Within r2SCAN meta-GGA, CuAu3Al2 (P4mm) is found to have a shear modulus of elasticity of 36 GPa and a modulus of elasticity of 98 GPa.

Within r2SCAN meta-GGA, MnAuSn₂ (No. 164) is found to have a shear modulus of elasticity of 32.0 GPa, a modulus of elasticity of 83.5 GPa, a Poisson ratio (ν) of 0.31, a crystal density of 9.26 g/cm^3, a bulk modulus B of 70.9 GPa and a universal anisotropic index of 0.59.

ZrInSn (No. 63) was studied in r2SCAN meta-GGA, where its shear modulus of elasticity equals 52.7 GPa, its modulus of elasticity equals 132 GPa, its Poisson ratio (ν) equals 0.26, its crystal density equals 7.91 g/cm^3, its bulk modulus B equals 88.7 GPa and its universal anisotropic index equals 0.71.

Within r²SCAN+rVV10, BaCa₂Sb₂ (No. 164) is found to have a shear modulus of elasticity of 19 GPa and a modulus of elasticity of 48 GPa.

AsF₅ (No. 194) was studied in r2SCAN meta-GGA, where its shear modulus of elasticity equals 4 GPa and its modulus of elasticity equals 10 GPa.

Sc₃Co₂Ge₃ (No. 63) was studied in r2SCAN meta-GGA, where its shear modulus of elasticity equals 73.0 GPa, its modulus of elasticity equals 181 GPa, its Poisson ratio (ν) equals 0.24, its crystal density equals 5.93 g/cm^3, its bulk modulus B equals 115 GPa and its universal anisotropic index equals 0.07.

Nb₃Cr₃N (No. 227) was studied in r2SCAN meta-GGA, where its shear modulus of elasticity equals 119 GPa, its modulus of elasticity equals 301 GPa, its Poisson ratio (ν) equals 0.27, its crystal density equals 7.92 g/cm^3, its bulk modulus B equals 214 GPa and its universal anisotropic index equals 0.04.

Within r²SCAN+rVV10, C₁₂H₂₄CaCl₂N₆O₇ (No. 5) is found to have a shear modulus of elasticity of 6.6 GPa, a modulus of elasticity of 17.6 GPa, a Poisson ratio (ν) of 0.34, a crystal density of 1.60 g/cm^3, a bulk modulus B of 17.4 GPa and a universal anisotropic index of 1.4.

ordered W₁.₅Mo₁.₅B₂ (No. 38) was studied in r2SCAN meta-GGA, where its shear modulus of elasticity equals 189 GPa, its modulus of elasticity equals 477 GPa, its Poisson ratio (ν) equals 0.26, its crystal density equals 12.8 g/cm^3, its bulk modulus B equals 332 GPa and its universal anisotropic index equals 0.08.

Within r²SCAN+U, Zn₇Ni₈SnO₁₆ (No. 166) is found to have a shear modulus of elasticity of 75 GPa and a modulus of elasticity of 198 GPa.

Y₄SnAsTe₂ (No. 10) was studied in r²SCAN+rVV10, where its shear modulus of elasticity equals 42.2 GPa, its modulus of elasticity equals 105 GPa, its Poisson ratio (ν) equals 0.24, its crystal density equals 5.91 g/cm^3, its bulk modulus B equals 66.6 GPa and its universal anisotropic index equals 0.96.

Within DFT (PBEsol), YHf2Ta6N10 (Pm) is found to have a shear modulus of elasticity of 159 GPa and a modulus of elasticity of 397 GPa.